Q: What does r2SCAN meta-GGA give for MgPb2F6 in P-31m, No. 162?
A: The unit cell volume (Z = 1) is 141.5 Å³.

Task: estimate the r2SCAN meta-GGA result for Mg3As2P4 in P-43m.
Answer: unit cell volume 201.9 Å³ and number of atoms in the cell 9